Y3MnAlS7 [P63], (12-30) facet, terminated by 2 S, with S beneath | r²SCAN | surface energy 0.7 J/m²
hexagonal Ni3N(10-11) on a cubic GeTe(110) substrate | r2SCAN+rVV10 | shortest distance across 2.34 Å | interface dipole -0.14 eV
beta-Sn [I41/amd], ruthenium dissolved at low concentration | r²SCAN (remark: it replaces Sn) | heat of solution from its element 0.89 eV | change of volume -14.1 Å³ per solute atom | strongest binding with a neighbouring vacancy -0.04 eV
SbO(AsO4) [P212121] | r²SCAN (remark: signs depend on the cell's orientation) | Pockels coefficient (r63) -0.57 pm/V | Pockels coefficient (r52) 0.17 pm/V | Pockels coefficient (r41) 0.00 pm/V